First-principles data

When Zr<sub>3</sub>RuIr<sub>2</sub>Ga<sub>3</sub> intermetallic in P-62m, No. 189 is calculated with r²SCAN, the unit cell volume is 152.1 Å³, the number of formula units Z is 1 and the volume per atom is 16.90 Å³.
When the platinum telluride Pt<sub>3</sub>Te in R-3, No. 148 is calculated with r2SCAN+D4, the conventional cell volume (hexagonal axes) is 487.7 Å³ and the number of formula units Z is 6.
We ran optB88-vdW on the lithium indium silicide LiInSi in F-43m, No. 216 and found that its unit cell volume (Z = 4) is 250.5 Å³.
We ran r2SCAN+rVV10 on the scandium indium tin fluoride ScInSnF<sub>6</sub> in P3, No. 143 (remark: doubtful) and found that its unit-cell volume (9 atoms) is 149.0 Å³.
When TaNb intermetallic in P2<sub>1</sub>/m, No. 11 is calculated with r²SCAN, the conventional cell volume is 72.12 Å³, the number of formula units Z is 2 and the volume per atom is 18.03 Å³.
We ran r²SCAN on CaAuO2 in C2/m and found that its cell volume V is 225.9 Å³ and its number of formula units Z is 4.
When the bismuth iron scandium oxide Bi<sub>2</sub>FeScO<sub>6</sub> in R3, No. 146 is calculated with MACE-MPA-0 (machine-learned potential), the volume of the conventional unit cell (hexagonal axes) is 410.1 Å³ and the number of formula units Z is 3.
When ordered Zn<sub>0.5</sub>Cd<sub>0.5</sub>Se in Cm, No. 8 is calculated with PET-OMAD-S (machine-learned potential), the cell volume V (16 atoms) is 402.3 Å³.
We ran HSE06+D3 on the cesium telluride Cs<sub>2</sub>Te in Pnma, No. 62 and found that its cell volume V is 550.1 Å³, its number of atoms in the cell is 12 and its volume per atom is 45.84 Å³.
When BaSrCrSnO<sub>6</sub> in F-43m, No. 216 is calculated with PBEsol, the cell volume V (40 atoms) is 500.8 Å³.
We ran r²SCAN on ordered Hg<sub>0.75</sub>Zn<sub>0.25</sub>Se in I-42m, No. 121 and found that its volume of the unit cell (16 atoms) is 442.3 Å³.
We ran r²SCAN on Ag3Au6In in P21/m and found that its unit-cell volume (Z = 2) is 357.2 Å³.
We ran r²SCAN on the yttrium thallium telluride YTlTe<sub>2</sub> in R-3m, No. 166 and found that its unit cell volume (hexagonal axes) is 419.5 Å³ and its number of formula units Z is 3.
When RbKCuVSe<sub>4</sub> in P2/c, No. 13 is calculated with r2SCAN+rVV10, the unit-cell volume (Z = 2) is 431.0 Å³.
When La<sub>3</sub>Rh<sub>9</sub>GeB<sub>2</sub> in P-3m1, No. 164 is calculated with r²SCAN, the conventional cell volume is 249.6 Å³ and the number of formula units Z is 1.
When PbGe<sub>7</sub>O<sub>16</sub> in Immm, No. 71 is calculated with r²SCAN, the unit cell volume (48 atoms) is 473.8 Å³.